First-principles data

PET-OMAD-S+D3(BJ) (machine-learned potential) predicts that SC16 GaAs has a volume of the conventional unit cell (16 atoms) of 320.8 Å³.
r2SCAN meta-GGA gives Na4Hf2Si3O12 in R-3c a volume of the conventional unit cell (hexagonal axes) of 1603 Å³, a number of atoms in the cell of 126 and a volume per atom of 12.72 Å³.
DFT (PBE) predicts that PtRuGeSi in Pm, No. 6 has a volume of the conventional unit cell (Z = 2) of 122.3 Å³.
r2SCAN meta-GGA gives Pt9In2Sb in P4/mmm a volume of the conventional unit cell (12 atoms) of 195.5 Å³ and a volume per atom of 16.29 Å³.
DFT (PBE) predicts that KRu$_{2}$P$_{2}$ in I4/mmm, No. 139 has a volume of the conventional unit cell (10 atoms) of 206.8 Å³.
r2SCAN meta-GGA gives MnTi$_{3}$S$_{6}$ in P$\bar{3}$1c, No. 163 a volume of the conventional unit cell (Z = 2) of 366.2 Å³.
DFT (PBEsol) gives Hf$_{3}$Ga$_{2}$ in P4/mbm, No. 127 a volume of the conventional unit cell (Z = 2) of 186.8 Å³.
HSE06 hybrid DFT gives KLaRe$_{2}$O$_{6}$ in Cmmm, No. 65 a volume of the conventional unit cell of 499.2 Å³ and a number of formula units Z of 4.
r2SCAN meta-GGA gives Mg$_{8}$Ag$_{6}$Al in R$\bar{3}$, No. 148 a volume of the conventional unit cell (hexagonal axes, 45 atoms) of 915.3 Å³.
MACE-MPA-0 (machine-learned potential) predicts that Ti4Mo3WC4N4 in P3m1 has a volume of the conventional unit cell of 162.5 Å³, a number of formula units Z of 1 and a volume per atom of 10.16 Å³.
r2SCAN meta-GGA predicts that Er$_{3}$Au$_{3}$Sb$_{4}$ in I$\bar{4}$3d, No. 220 has a volume of the conventional unit cell of 950.8 Å³ and a number of formula units Z of 4.
DFT (PBEsol) predicts that SrIrZnSn in R3m, No. 160 has a volume of the conventional unit cell (hexagonal axes) of 282.1 Å³ and a number of atoms in the cell of 12.
r2SCAN meta-GGA predicts that Ir$_{5}$Sn$_{7}$ in I4mm, No. 107 has a volume of the conventional unit cell (24 atoms) of 478.3 Å³.
r²SCAN+rVV10 predicts that RaZrSe$_{3}$ in P6$_{3}$/mmc, No. 194 has a volume of the conventional unit cell of 291.4 Å³ and a number of formula units Z of 2.
DFT (PBEsol) predicts that half-Heusler TbNiBi has a volume of the conventional unit cell (Z = 4) of 261.6 Å³.
r2SCAN meta-GGA predicts that WC-type ZrSe in P-6m2 has a volume of the conventional unit cell of 40.25 Å³ and a number of atoms in the cell of 2.
AM05 gives Rb$_{2}$NaZrOF$_{5}$ in I4mm, No. 107 a volume of the conventional unit cell (Z = 2) of 343.2 Å³.
PET-OMat-S (machine-learned potential) predicts that TaAgCu in P4/nmm has a volume of the conventional unit cell (Z = 2) of 95.92 Å³.
PET-OMat-S (machine-learned potential) predicts that ZrTiV$_{10}$ in C2/m, No. 12 has a volume of the conventional unit cell of 348.9 Å³ and a number of formula units Z of 2.
r2SCAN meta-GGA gives ScTi$_{3}$Fe$_{4}$Sn$_{4}$ in Pm, No. 6 a volume of the conventional unit cell of 207.2 Å³ and a number of atoms in the cell of 12.
PET-OMat-S (machine-learned potential) predicts that half-Heusler HfPtGe has a volume of the conventional unit cell of 235.3 Å³ and a number of formula units Z of 4.
r2SCAN meta-GGA predicts that Hf$_{5}$NbAu$_{2}$ in P$\bar{4}$m2, No. 115 has a volume of the conventional unit cell (8 atoms) of 157.4 Å³.
DFT (PBEsol) gives TaRhPdZn in I$\bar{4}$m2, No. 119 a volume of the conventional unit cell of 116.1 Å³ and a number of atoms in the cell of 8.
r²SCAN+rVV10 predicts that Tb7MnBr12 in R-3 has a volume of the conventional unit cell (hexagonal axes) of 1844 Å³, a number of formula units Z of 3 and a volume per atom of 30.74 Å³.